Formula; Space group; System; Method; Computed VBM–CBM gap [eV]
V5Pd; C2/m; (100) surface, 13.3 Å film; WC; 0.0
Sc5InN6; P4/mmm; -1% biaxial strain in the (001) plane; HSEsol; 1.1